{"compound": "Ag3In4", "space_group": "Amm2, no. 38", "method": "PBEsol", "conventional cell volume (14 atoms) [Å³]": 294.8}
{"compound": "KHCl2", "space_group": "I4/mcm, no. 140", "method": "SevenNet-0 (machine-learned potential)", "conventional cell volume (16 atoms) [Å³]": 386.0, "volume per atom [Å³]": 24.13}
{"compound": "sodium hydride", "space_group": "Fm-3m, no. 225", "method": "PBE", "conventional cell volume (Z = 4) [Å³]": 112.9}
{"compound": "Zr2InC", "space_group": "R-3m, no. 166", "method": "MACE-MPA-0 (machine-learned potential)", "conventional cell volume (hexagonal axes, Z = 3) [Å³]": 221.2}
{"compound": "CaAuGe", "space_group": "P-6m2, no. 187", "method": "r2SCAN", "conventional cell volume [Å³]": 127.0, "number of formula units Z": 2}
{"compound": "Pb3BiO6", "space_group": "R-3, no. 148", "method": "OFR2", "conventional cell volume (hexagonal axes) [Å³]": 475.3, "number of formula units Z": 3}
{"compound": "Rb4Br3Cl", "space_group": "Pm-3m, no. 221", "method": "r²SCAN+rVV10", "conventional cell volume [Å³]": 311.7, "number of formula units Z": 1}
{"compound": "TiV4AlC2", "space_group": "P-6m2, no. 187", "method": "PBEsol", "conventional cell volume (8 atoms) [Å³]": 95.41}
{"compound": "B3GaP4", "space_group": "P3m1, no. 156", "method": "GFN1-xTB (tight binding)", "conventional cell volume [Å³]": 115.7, "number of atoms in the cell": 8}
{"compound": "Pt6CuSb", "space_group": "Fm-3m, no. 225", "method": "r2SCAN", "conventional cell volume (32 atoms) [Å³]": 495.8, "volume per atom [Å³]": 15.49}
{"compound": "SrPbGeO4", "space_group": "P2_12_12_1, no. 19", "method": "r2SCAN", "conventional cell volume [Å³]": 438.5, "number of atoms in the cell": 28, "volume per atom [Å³]": 15.66}
{"compound": "Zr3O", "space_group": "R-3c, no. 167", "method": "PET-MAD-S 1.6 (machine-learned potential)", "conventional cell volume (hexagonal axes) [Å³]": 432.4, "number of formula units Z": 6}
{"compound": "RbMnS2", "space_group": "I-4m2, no. 119", "method": "SCAN", "remark": "not the ground state", "conventional cell volume [Å³]": 196.1, "number of atoms in the cell": 8}
{"compound": "LiRhB", "space_group": "Fddd", "method": "r2SCAN", "conventional cell volume (Z = 16) [Å³]": 581.3}
{"compound": "TlBi2", "space_group": "P6/mmm, no. 191", "method": "r2SCAN", "conventional cell volume (Z = 1) [Å³]": 96.56, "volume per atom [Å³]": 32.19}
{"compound": "Ba3ZrPb2O9", "space_group": "P4/mmm, no. 123", "method": "MACE-MPA-0 (machine-learned potential)", "conventional cell volume (Z = 1) [Å³]": 241.6, "volume per atom [Å³]": 16.11}
{"compound": "K2TiF6", "space_group": "P-3m1", "method": "AM05", "conventional cell volume (9 atoms) [Å³]": 136.9, "volume per atom [Å³]": 15.22}
{"compound": "TaMoO5", "space_group": "Pmma", "method": "PBEsol", "conventional cell volume [Å³]": 171.5, "number of formula units Z": 2, "volume per atom [Å³]": 12.25}
{"compound": "Hf4GeC2S", "space_group": "P-6m2, no. 187", "method": "LDA", "conventional cell volume [Å³]": 117.8, "number of atoms in the cell": 8}
{"compound": "In3B4N4P3", "space_group": "R3m, no. 160", "method": "r²SCAN+rVV10", "conventional cell volume (hexagonal axes, 42 atoms) [Å³]": 534.5}
{"compound": "AgMnSi", "space_group": "P4/nmm", "method": "PBEsol", "conventional cell volume (6 atoms) [Å³]": 86.16}
{"compound": "IrRh6In", "space_group": "P4/mmm, no. 123", "method": "PET-OMAD-S (machine-learned potential)", "conventional cell volume (8 atoms) [Å³]": 113.6, "volume per atom [Å³]": 14.20}
{"compound": "Y2ScFe6Os3B6", "space_group": "R-3m", "method": "r2SCAN", "conventional cell volume (hexagonal axes) [Å³]": 1296, "number of atoms in the cell": 108}
{"compound": "sodium hexafluorotantalate", "space_group": "Fm-3m, no. 225", "method": "r2SCAN", "conventional cell volume [Å³]": 582.8, "number of atoms in the cell": 32, "volume per atom [Å³]": 18.21}